{"formula": "AlO", "sg": "I4/mmm", "xc": "rSCAN", "cell volume V (Z = 4) [Å³]": 101.4}
{"formula": "VWSi2C4", "sg": "P3m1", "xc": "MACE-MPA-0 (machine-learned potential)", "cell volume V [Å³]": 88.99, "number of formula units Z": 1}
{"formula": "Nb4Ir3P8", "sg": "P-4m2", "xc": "PET-OMat-S (machine-learned potential)", "cell volume V [Å³]": 234.2, "number of atoms in the cell": 15}
{"formula": "Sc3CoPb3Ge2", "sg": "P-62m", "xc": "HSE06", "cell volume V [Å³]": 194.6, "number of atoms in the cell": 9}
{"formula": "YIn2GaBr6", "sg": "R3", "xc": "r2SCAN+rVV10", "cell volume V (hexagonal axes, Z = 3) [Å³]": 1027}
{"formula": "BaHgCu2P2", "sg": "P-3m1", "xc": "OFR2", "cell volume V [Å³]": 115.8, "number of atoms in the cell": 6}
{"formula": "C6H6N4O3Pb", "sg": "P21/c", "xc": "r2SCAN+rVV10", "cell volume V [Å³]": 811.2, "number of formula units Z": 4, "volume per atom [Å³]": 10.14}
{"formula": "La2MgPd", "sg": "Fm-3m", "xc": "r2SCAN", "cell volume V (16 atoms) [Å³]": 442.9, "volume per atom [Å³]": 27.68}
{"formula": "BaCdSn", "sg": "Imm2", "xc": "PBEsol", "cell volume V (12 atoms) [Å³]": 366.5}
{"formula": "α-AgGaO2", "sg": "R-3m", "xc": "r2SCAN+D3(BJ)", "cell volume V (hexagonal axes) [Å³]": 142.0, "number of formula units Z": 3, "volume per atom [Å³]": 11.84}
{"formula": "Cu4AuAgSn4", "sg": "Pm", "xc": "optB88-vdW", "cell volume V [Å³]": 193.7, "number of formula units Z": 1}
{"formula": "Sc3Zr2Co2", "sg": "C2/m", "xc": "PBEsol", "cell volume V [Å³]": 262.4, "number of formula units Z": 2, "volume per atom [Å³]": 18.74}
{"formula": "VMnFe4", "sg": "P-6m2", "xc": "PBEsol", "remark": "doubtful", "cell volume V (12 atoms) [Å³]": 136.5}
{"formula": "Pt3Cu", "sg": "I4/mmm", "xc": "EAM (force field)", "cell volume V [Å³]": 111.4, "number of formula units Z": 2, "volume per atom [Å³]": 13.92}
{"formula": "Na3Ni3IO8", "sg": "R-3m", "xc": "r2SCAN+U", "cell volume V (hexagonal axes) [Å³]": 525.6, "number of formula units Z": 3}
{"formula": "MgCuPI", "sg": "P4/mmm", "xc": "PET-OMat-S (machine-learned potential)", "cell volume V (4 atoms) [Å³]": 83.37, "volume per atom [Å³]": 20.84}